DFT results

formula	space group	functional	result
xenotime-type dysprosium orthoarsenate	-	DFT (r2SCAN)	unit cell volume (Z = 4) 313.2 Å³; volume per atom 13.05 Å³
trigonal ReWS2Se2	P3m1	PBE+D3(BJ)	unit-cell volume (Z = 1) 109.8 Å³; volume per atom 18.30 Å³